Formula	Space group	measured	Theory	Result
Mg3In2Sn3	Immm, #71	-	DFT (r2SCAN)	shear elastic modulus 10.4 GPa; E 29.1 GPa; ν 0.40; density 5.68 g cm⁻³; hydrostatic bulk modulus 47.1 GPa; universal anisotropy index A^U 1.5
Ca6PtAg	Amm2, #38	-	DFT (r2SCAN)	shear elastic modulus 12.4 GPa; E 32.1 GPa; ν 0.30; density 3.47 g cm⁻³; hydrostatic bulk modulus 26.0 GPa; universal anisotropy index A^U 0.51
ErCu4Hg	F-43m, #216	-	DFT (r2SCAN)	shear elastic modulus 56 GPa; E 145 GPa
SnTaS2	P-6m2, #187	SnTaS2 (P63/mmc): density 7.31 g/cm³ (density from cell, neutron powder diffraction)	DFT (r2SCAN)	shear elastic modulus 33.1 GPa; E 87.2 GPa; ν 0.32; density 7.19 g cm⁻³; hydrostatic bulk modulus 79.8 GPa; universal anisotropy index A^U 5.4
LaMnAlGe2	I-4m2, #119	-	DFT (r2SCAN)	shear elastic modulus 53.2 GPa; E 130 GPa; ν 0.22; density 6.13 g cm⁻³; hydrostatic bulk modulus 78.1 GPa; universal anisotropy index A^U 0.12
LaFeTeO6	P-31c, #163	-	r2SCAN+U	shear elastic modulus 55.9 GPa; E 148 GPa; ν 0.32; density 5.67 g cm⁻³; hydrostatic bulk modulus 137 GPa; universal anisotropy index A^U 0.91
Ti6Ga2C	P4/mmm, #123	-	DFT (PBEsol)	shear elastic modulus 81 GPa; E 205 GPa
CrON	C2/m	-	DFT (r2SCAN)	shear elastic modulus 166 GPa; E 409 GPa; ν 0.23; density 5.41 g cm⁻³; hydrostatic bulk modulus 246 GPa; universal anisotropy index A^U 0.53